First-principles data

| compound | space group | theory | result |
|---|---|---|---|
| Hf₂TaMn₃ | P6₃/mmc | r²SCAN+rVV10 | cell volume 196.9 Å³; number of formula units Z 2 |
| Al₃P₂Sb | Imm2 | PET-OMat-S (machine-learned potential) | cell volume V (12 atoms) 282.7 Å³ |
| CsMgTlF4 | I4mm | HSE06 | unit cell volume (14 atoms) 256.4 Å³; volume per atom 18.32 Å³ |
| HfWTi₂O₈ | Pm | r2SCAN | unit-cell volume 134.4 Å³; number of atoms in the cell 12 |
| Na₄TeO₅ | I4 | PBEsol | volume of the unit cell (20 atoms) 257.5 Å³; volume per atom 12.87 Å³ |
| Cs₂TaCl₆ | P3̄m1 | PET-OMat-S (machine-learned potential) | cell volume 295.5 Å³; number of formula units Z 1 |
| As2Te3 | C2 | rev-vdW-DF2 | cell volume (20 atoms) 587.0 Å³ |
| Ba₄Cd₄P₄Br₃Cl | R3m | PET-MAD-S 1.6+D3(BJ) (machine-learned potential) | volume of the unit cell (hexagonal axes) 1422 Å³; number of atoms in the cell 48 |
| KCeSe₄ | P4/nbm | r2SCAN | cell volume (Z = 2) 343.4 Å³ |
| TiNi₁₅Al₄ | P4/mmm | PBEsol | volume of the conventional unit cell 219.0 Å³; number of formula units Z 1 |
| Ba4YSbSe8 | Cmmm | r2SCAN | conventional cell volume 921.4 Å³; number of formula units Z 2 |
| Al₃SnCu₂ | Fmm2 | PBEsol | cell volume V 379.1 Å³; number of atoms in the cell 24 |
| LiLuRhSb | Imm2 | PBEsol | unit-cell volume 136.3 Å³; number of formula units Z 2; volume per atom 17.03 Å³ |
| Pt₃Ge | I4/mcm | HSE12s | conventional cell volume 240.7 Å³; number of atoms in the cell 16 |
| CrSi2-type TaGe₂ | - | PBEsol | conventional cell volume 142.7 Å³; number of formula units Z 3 |
| ZnPbHg6Se8 | Pm | PBEsol | volume of the unit cell (Z = 1) 465.0 Å³ |
| Ca₂ZnSn | Fm3̄m | PET-MAD-S 1.6 (machine-learned potential) | volume of the unit cell 423.4 Å³; number of atoms in the cell 16 |
| InAlO₃ | P6₃/mmc | r2SCAN | unit cell volume (10 atoms) 108.7 Å³ |
| chalcopyrite MgGeP₂ | - | PBE+U | cell volume V 362.7 Å³; number of atoms in the cell 16 |
| CsRbO | P2/m | r2SCAN | unit cell volume 191.9 Å³; number of atoms in the cell 6; volume per atom 31.99 Å³ |
| AlIn3Si2S2 | C2 | r2SCAN | unit cell volume 411.2 Å³; number of atoms in the cell 16 |
| Sc₂VRh₅B₂ | P4/mbm | r2SCAN | conventional cell volume (20 atoms) 265.0 Å³ |
| VIrNi | P6₃/mmc | mBEEF | unit-cell volume (Z = 2) 73.47 Å³; volume per atom 12.24 Å³ |
| LaNi2As2 | P-3m1 | PBEsol | cell volume (Z = 1) 91.87 Å³ |
| Fe₃VO₆ | Ibca | r²SCAN+U | conventional cell volume (Z = 8) 835.2 Å³; volume per atom 10.44 Å³ |
| Y2ZrZn3 | C2/m | r²SCAN+SOC | cell volume V (12 atoms) 252.6 Å³ |
| Ag | - | rSCAN | cell volume 69.16 Å³; number of atoms in the cell 4; volume per atom 17.29 Å³ |
| LuOF | R3̄m | PBE0-1/3 | unit cell volume (hexagonal axes) 223.9 Å³; number of formula units Z 6 |
| ZrPd2Pt | Cmcm | r2SCAN | cell volume V 258.9 Å³; number of atoms in the cell 16; volume per atom 16.18 Å³ |
| CoFe | C2/m | MEAM (force field) | unit cell volume 183.8 Å³; number of atoms in the cell 16; volume per atom 11.49 Å³ |
| Ta3W3Al2 | R32 | PBE | unit-cell volume (hexagonal axes) 395.8 Å³; number of atoms in the cell 24 |
| BaTi(BO₃)₂ | P3̄1c | r²SCAN+rVV10 | unit-cell volume (20 atoms) 238.8 Å³ |